* trigonal K₃Mn₂SnCl₉ (space group P3̄m1, #164): HSE06 sizes of the largest moments within atomic spheres (Mn) 4.43 μB
* Na3Co(AsO4)(CO3) (space group P21): HSE06 sizes of the largest moments within atomic spheres (Co) 2.62 μB
* orthorhombic C₃H₇CoNO₇ (space group P2₁2₁2₁, #19): HSE06 sizes of the largest moments within atomic spheres (Co) 2.64 μB
* YbPd(CO3)2 (space group P-1): HSE06 sizes of the largest moments within atomic spheres (Yb) 0.96 μB, sizes of the largest moments within atomic spheres (Pd) 0.74 μB
* AgCuInCl6 (space group C2): HSE06 sizes of the largest moments within atomic spheres (Cu) 0.69 μB
* tetragonal Sr₂Mn₂CmO₇ (space group I4mm, #107): HSE06 sizes of the largest moments within atomic spheres (Cm) 6.38 μB, sizes of the largest moments within atomic spheres (Mn) 3.11 μB
* trigonal AcCrOsO₆ (space group P312, #149): HSE06 sizes of the largest moments within atomic spheres (Cr) 2.38 μB, sizes of the largest moments within atomic spheres (Os) 0.90 μB, sizes of the largest moments within atomic spheres (O) 0.11 μB
* cubic Sr₂LuFeO₆ (space group Fm3̄m, #225): HSE06 sizes of the largest moments within atomic spheres (Fe) 2.70 μB
* rhombohedral Ni₂CoPdTe₆ (space group R3, #146): HSE06 sizes of the largest moments within atomic spheres (Co) 1.36 μB, sizes of the largest moments within atomic spheres (Ni) 1.00 μB
* monoclinic Ba₂VO₄ (space group P2₁/c, #14): HSE06 sizes of the largest moments within atomic spheres (V) 0.70 μB
* monoclinic CeMoBO₆ (space group P2₁/c, #14): HSE06 sizes of the largest moments within atomic spheres (Ce) 0.95 μB
* Cs2InVI6 (space group C2/m): HSE06 sizes of the largest moments within atomic spheres (V) 2.06 μB
* monoclinic FrMnMo₂O₈ (space group C2/m, #12): HSE06 sizes of the largest moments within atomic spheres (Mn) 3.32 μB
* triclinic AgIrO₄ (space group P1̄, #2): HSE06 sizes of the largest moments within atomic spheres (Ir) 0.42 μB, sizes of the largest moments within atomic spheres (O) 0.38 μB
* MgInMoF6 (space group P-31c): HSE06 sizes of the largest moments within atomic spheres (Mo) 1.76 μB
* triclinic Cu₃MgV₄O₁₄ (space group P1, #1): HSE06 sizes of the largest moments within atomic spheres (Cu) 0.76 μB
* BaMo2O3(PO4)(P2O7) (space group Cc): HSE06 sizes of the largest moments within atomic spheres (Mo) 0.38 μB
* trigonal CaCr(PO₄)₂ (space group P3̄, #147): HSE06 sizes of the largest moments within atomic spheres (Cr) 1.72 μB
* monoclinic KUSiO₅ (space group C2/c, #15): HSE06 sizes of the largest moments within atomic spheres (U) 0.87 μB
* Ni5O8 (space group Imm2): HSE06 sizes of the largest moments within atomic spheres (Ni) 1.68 μB, sizes of the largest moments within atomic spheres (O) 0.13 μB
* orthorhombic UBrF₂ (space group Cmcm, #63): HSE06 sizes of the largest moments within atomic spheres (U) 2.57 μB
* monoclinic ordered CeHf₀.₅Zr₀.₅N₂ (space group P2/m, #10): HSE06 sizes of the largest moments within atomic spheres (Ce) 0.89 μB
* orthorhombic Cs₂VBr₄Cl₂ (space group Fmmm, #69): HSE06 sizes of the largest moments within atomic spheres (V) 0.97 μB
* orthorhombic TaVW₂S₈ (space group Pmm2, #25): HSE06 sizes of the largest moments within atomic spheres (V) 0.91 μB, sizes of the largest moments within atomic spheres (W) 0.22 μB